With r²SCAN, we obtain for the silver–aluminum anti-site defect pair in Ag2Al7Y3 [R-3m] (charge: 0) a defect formation energy E_form of a closely spaced antisite pair of 0.65 eV.
Calculations on Sc2MgFe [P4/mmm] with r²SCAN yield a site-projected magnetic moment of Sc of -0.32 μB and a site-projected magnetic moment of Fe of 2.20 μB.
With GW (G₀W₀@PBE), we obtain for InN4Sc2Y [P2/m] a calculated E_g^dir of 1.528 eV.
Calculations on SeTeZn2 [P-4m2] with Boltzmann equation in r²SCAN+rVV10 yield a relative coherence contribution to the lattice thermal conductivity at 300 K (BTE, r2SCAN) of 0.00 %, a highest-to-lowest directional ratio of lattice thermal conductivity κ_l at 300 K obtained by solving the BTE with r2SCAN force constants of 1.09, a lowest directional κ_L at 300 K (r2SCAN, phonon BTE) of 12.33 W/m-K, a r2SCAN Boltzmann-equation mean phonon linewidth relative to frequency at 300 K of 1.10 % and a directionally averaged lattice thermal conductivity κ_L at 300 K from the r2SCAN phonon BTE of 13.08 W/m-K.
With r²SCAN with spin–orbit coupling, we obtain for RbK4CuAs2 [P63/mmc] an E_g (r2SCAN+SOC) of 0.67 eV.
Calculations on AgBiPdSe3 [P2_12_12_1] with r²SCAN+rVV10 shifted to the HSE06 gap yield a refractive index n along [100] at λ = 589 nm of 3.89, a refractive index along the b axis at 589 nm of 3.98 and an index of refraction along c at a wavelength of 589 nm of 4.95.
Calculations on MnPt3Zn [C2/c] with r²SCAN yield an electric field gradient (EFG) V_zz at manganese nuclei of -2.79 ×10²¹ V/m², a Mn-site field-gradient asymmetry parameter of 0.20, an absolute value of the nuclear quadrupole coupling constant of manganese of 22.3 MHz, a frequency of the uppermost Mn NQR line of 6.64 MHz, an electric field gradient (EFG) V_zz at zinc nuclei of -2.63 ×10²¹ V/m² and a Zn-site field-gradient asymmetry parameter of 0.07.
Calculations on Sn-site Al (AlSn) in In4O12Sn3 [P1] (at (0.4, 0.69, 0.86), Wyckoff 1a) with r²SCAN with HSE06 band edges yield a trap depth E_c − E_t (+3/+2) of 2.19 eV, a trap level E_t − E_v (+2/+1) of 0.99 eV, a trap depth E_c − E_t (+2/+1) of 1.76 eV, a trap level E_t − E_v (0/−1) of 1.39 eV and a trap depth E_c − E_t (0/−1) of 1.36 eV.
Calculations on NaMo3Se3 [P63/m] with r²SCAN yield a Fermi-level DOS projected onto Mo 4d orbitals (per eV per Mo atom) of 0.021 and a Fermi-level DOS projected onto Se 4p orbitals (per eV per Se atom) of 0.004.
Calculations on B2O4SSeY2 [Cm] with HSE06 yield an ω_max(Γ) of the simulation cell of 1522 cm^-1 and an E_mix (ref. YBO2Se and YBO2S, both Cmc21) of 6.019 meV atom⁻¹.
Calculations on Mo2C(010) [Pbcn] on YRh2(111) [Fd-3m] with r²SCAN+rVV10 yield a work of separation of 3.96 J/m², a shortest interfacial contact distance of 2.08 Å and a contact potential difference Φ(film) − Φ(substrate) of 0.648 eV.
Calculations on V on Cu's site in La3CuSiS7 [P63] with HSE06 (remark: further charges may be stable) yield a trap level E_t − E_v (+2/+1) of 0.90 eV and a trap depth E_c − E_t (+2/+1) of 1.77 eV.
Calculations on the PbTiO3/LaAlxLu1−xO3 (x = 0.5) heterojunction, (001) orientation, at the in-plane lattice constant of SrTiO3 with a dielectric-dependent hybrid with spin–orbit coupling (remark: this method failed a lab check: barrier for electrons) yield a conduction band lineup (second layer measured from the first layer) of 3.230 eV.
With HISS, we obtain for Ge5Sn3 [R3m] a calculated VBM–CBM gap of 0.0 eV.
With HSE06, we obtain for Cl2I2InNaRb2 [P2/m] a mean bond length at the I site for 6-fold coordination of 3.424 Å and a mean bond length at the Cl site for 6-fold coordination of 3.416 Å.
With HSEsol, we obtain for CdPbS2 [P4/mmm] a lowest zone-center optical phonon frequency (negative if imaginary) of 21.64 cm^-1.
With r²SCAN+rVV10, we obtain for Cmcm ScSi(010) on R-3m CuAlO2(01-12) (remark: this method failed a lab check: work of separation) a work of separation of 1.15 J/m².
With HSE06, we obtain for Al2As4Ca3 [Pnnm] a calculated VBM–CBM gap of 1.4 eV.
With r²SCAN+U, we obtain for CoF5Mg [C2/c] a cell volume per atom of 12 Å³/atom.
Calculations on a neutral In monovacancy (VIn) in As2In4NP [P-42m] (supercell of 32 atoms) with PBEsol yield a density of states within about 0.4 eV of the Fermi energy of 0.376 states/eV per atom.
With LDA, we obtain for a (010) surface slab of Ag2F4Pd (thickness ≈ 9 Å, indices referred to the ordered cell) an electron affinity of 5.2 eV.
Calculations on Ca5O13V3 [P-3] (NSP calculation) with r²SCAN+U yield a cell volume per atom of 14 Å³/atom.
With optPBE-vdW, we obtain for Ge-site Rh (RhGe) in L12 GeNi3 (substitution level 1/8) a density of states within about 0.4 eV of the Fermi energy of 0.990 states/eV per atom.
Calculations on AgBiPd5 [P4/mmm] with r²SCAN yield a cell volume per atom of 18 Å³/atom.
With r²SCAN, we obtain for AlCr3Mn2S8 [R-3m] (at T = 600 K) a cubic force at classical thermal amplitudes (% of harmonic) of 23, a % of heat-carrying phonon scattering from 4ph processes of 8 and a Wigner coherence term as a percentage of total κ_L of 5.
Calculations on Zr2Cd [I4/mmm] with r²SCAN yield an average vibrational frequency of the zirconium atoms of 139 cm^-1 and an average vibrational frequency of the cadmium atoms of 99 cm^-1.
With r²SCAN, we obtain for Cd2In2O5 [R3m] a rigidity modulus of 27 GPa and a tensile modulus of 75 GPa.
With r²SCAN, we obtain for CaGa5Pd2 [Immm] an interband part of Im ε(ω) at a photon energy of 3 eV of 9.7 and an interband part of Im ε(ω) at a photon energy of 5 eV of 6.1.
With PET-MAD-S 1.6 (machine-learned potential), we obtain for Al5As2BNP3 [Pm] (+2% equibiaxial strain in (100), other strain components zero) a strain energy of 9.564 meV atom⁻¹ and an avg. in-plane stress (+ = tension) of 4.144 GPa.
With HISS, we obtain for the (100) surface plane of BaPdRhSb2 [P4/nmm] (4.7-Å-thick slab) (remark: doubtful: it includes the strain energy of another functional's geometry) a surface energy per unit area of 0.7 J/m².
Calculations on B4CrTa [P6/mmm] with r²SCAN with spin–orbit coupling yield a magnetocrystalline anisotropy K of -1.21 MJ/m³ and an E_MAE of -0.39 meV per magnetic atom.
With r²SCAN, we obtain for Al2Cu3Zr [P6/mmm] a real part of the dielectric function at 633 nm of -2.4 and an imaginary part of the relative permittivity at 633 nm of 13.